First-principles data

DFT (r2SCAN) gives BiScO4 (space group #88) a cell volume of 1565 Å³, a number of formula units Z of 16 and a volume per atom of 16.30 Å³.

hybrid DFT (HSE06) predicts that YBiIn2O6 (space group #187) has a cell volume of 292.6 Å³ and a number of atoms in the cell of 20.

LAK predicts that CuAlSnTe4 (space group #82) has a cell volume of 471.8 Å³ and a number of formula units Z of 2.

DFT-PBEsol gives BaSrLa8Mg2 (space group #139) a cell volume (24 atoms) of 847.4 Å³.

DFT-PBEsol gives LaTeO3F (space group #2) a cell volume (12 atoms) of 231.0 Å³.

DFT (r2SCAN) predicts that LiAuIn (space group #194) has a cell volume (6 atoms) of 113.5 Å³.

DFT (r2SCAN) predicts that Zr2Pt2GaAl (space group #187) has a cell volume of 103.2 Å³ and a number of formula units Z of 1.

r2SCAN+D4 gives arsenic triselenide (space group #14) a cell volume of 1145 Å³ and a number of atoms in the cell of 40.

DFT (LDA) predicts that 1T-titanium disulfide (space group #164) has a cell volume of 52.12 Å³ and a number of formula units Z of 1.

r2SCAN+rVV10 predicts that SrCaO2 (space group #141) has a cell volume of 245.6 Å³, a number of formula units Z of 4 and a volume per atom of 15.35 Å³.

MACE-MPA-0 (machine-learned potential) predicts that Ti3Ga7 (space group #12) has a cell volume (Z = 2) of 313.4 Å³.

DFT (r2SCAN) predicts that MgPd2Zn (space group Cmmm) has a cell volume of 117.2 Å³ and a number of atoms in the cell of 8.

DFT-PBEsol predicts that InGaO3 (space group #161) has a cell volume (hexagonal axes, Z = 6) of 331.8 Å³.

DFT (r2SCAN) gives La2S6O21 (space group #2) a cell volume (58 atoms) of 824.2 Å³.

DFT (r2SCAN) gives CaMgTi2O6 (space group R3) a cell volume (hexagonal axes, Z = 3) of 332.1 Å³ and a volume per atom of 11.07 Å³.

DFT (LDA) predicts that CuZnSb (space group #63) has a cell volume of 219.2 Å³ and a number of formula units Z of 4.

DFT (r2SCAN) predicts that Zr4CoAu (space group #124) has a cell volume (Z = 2) of 237.7 Å³.

MACE-MPA-0 (machine-learned potential) predicts that NbNi5 (space group #12) has a cell volume (Z = 2) of 144.0 Å³.

hybrid DFT (HSE06) predicts that YAuO2 (space group #194) has a cell volume of 131.8 Å³ and a number of atoms in the cell of 8.

r2SCAN+rVV10+SOC predicts that TiGeO4 (space group #88) has a cell volume (24 atoms) of 225.2 Å³.

r2SCAN+SOC predicts that SnPb5Si2 (space group #38) has a cell volume of 557.4 Å³ and a number of atoms in the cell of 16.

DFT-PBE predicts that Ge2Si3C5 (space group #156) has a cell volume of 112.6 Å³ and a number of atoms in the cell of 10.

DFT (LDA) predicts that AgZnGaSe3 (space group #8) has a cell volume of 277.8 Å³, a number of atoms in the cell of 12 and a volume per atom of 23.15 Å³.

OFR2 gives K2ZnO2 (space group #139) a cell volume (10 atoms) of 196.0 Å³.